Computed values

Cd3AgCa4 (space group R-3m, no. 166) by r²SCAN => 400–700 nm absorption cross section per volume of a sphere in water in the small-particle limit 37 μm²/μm³, 700–1350 nm absorption cross section per volume of a sphere in water in the small-particle limit 4.7 μm²/μm³
Ni8BaAs4 (space group I4/m, no. 87) by r²SCAN => 400–700 nm absorption cross section per volume of a sphere in water in the small-particle limit 23 μm²/μm³, 700–1350 nm absorption cross section per volume of a sphere in water in the small-particle limit 5.9 μm²/μm³
ZnNi2Nb (space group Fm-3m, no. 225) by r²SCAN => 400–700 nm absorption cross section per volume of a sphere in water in the small-particle limit 9.8 μm²/μm³, 700–1350 nm absorption cross section per volume of a sphere in water in the small-particle limit 5.8 μm²/μm³
Zr2CuAl2 (space group C2/m) by r²SCAN => 400–700 nm absorption cross section per volume of a sphere in water in the small-particle limit 19 μm²/μm³, 700–1350 nm absorption cross section per volume of a sphere in water in the small-particle limit 5.7 μm²/μm³
ordered Mg0.5Zn2.5Ga (space group Immm, no. 71) by r²SCAN => 400–700 nm absorption cross section per volume of a sphere in water in the small-particle limit 8.8 μm²/μm³, 700–1350 nm absorption cross section per volume of a sphere in water in the small-particle limit 2.7 μm²/μm³
Au6Cu5Rh (space group Immm, no. 71) by r²SCAN => 400–700 nm absorption cross section per volume of a sphere in water in the small-particle limit 22 μm²/μm³, 700–1350 nm absorption cross section per volume of a sphere in water in the small-particle limit 3.6 μm²/μm³